{"compound": "MgZrO3", "space_group": "R3c", "method": "the Bethe-Salpeter equation (on r²SCAN's bands)", "S1 exciton binding energy (BSE) [eV]": 1.004, "E(S1) − E(T1) [meV]": 137.2, "oscillator strength of the first bright exciton along its strongest polarization direction [per nm³]": 1.0, "total oscillator strength of the lowest bright exciton [per nm³]": 0.35, "E(first non-dark singlet) − E(S1) [meV]": 4, "energy of the first bright exciton relative to the lowest singlet exciton [meV]": 4}
{"compound": "LiBaLaTeO₆", "space_group": "F4̄3m, #216", "method": "hybrid DFT (HSE06)", "calculated minimum direct band gap [eV]": 5.34, "calculated band gap including spin-orbit coupling [eV]": 5.34, "calculated min. direct gap (incl. SOC) [eV]": 5.34}
{"compound": "Pnma Ca2Sn(001) on Cmcm Ta3N5(001)", "method": "r²SCAN+rVV10 with HSE06 band edges", "VBO (Ca₂Sn relative to Ta₃N₅) [eV]": 2.27, "CBO (Ca₂Sn relative to Ta₃N₅) [eV]": 0.412}
{"compound": "Mg₃Sn₂S₂Te₃", "space_group": "R3m, #160", "method": "B1WC", "calculated bandgap [eV]": 0.52}
{"compound": "Fm-3m MgS(100) on R-3m MgCN2(01-12)", "method": "r²SCAN+rVV10 with HSE06 band edges", "VBO (MgS relative to MgCN₂) [eV]": 0.462, "CBO (MgS relative to MgCN₂) [eV]": -0.730}
{"compound": "Ba2SrCaSe4", "space_group": "P2/m", "method": "hybrid DFT (HSE06)", "calculated minimum direct band gap [eV]": 2.78, "calculated band gap including spin-orbit coupling [eV]": 2.63, "calculated min. direct gap (incl. SOC) [eV]": 2.65}
{"compound": "La₂Cu₄Zn₃In", "space_group": "P4̄m2, #115", "method": "DFT (r2SCAN)", "ρ [g/cm^3]": 7.37}
{"compound": "Sr2CoMoO6", "space_group": "C2/m", "method": "r²SCAN+U", "electric field gradient Vzz at Sr [×10²¹ V/m²]": -2.49, "asymmetry parameter η of the Sr EFG tensor": 0.61, "unsigned quadrupole coupling constant (QCC) of Sr [MHz]": 18.4, "highest NQR transition frequency for Sr [MHz]": 2.97, "electric field gradient Vzz at Co [×10²¹ V/m²]": 10.4, "asymmetry parameter η of the Co EFG tensor": 0.09}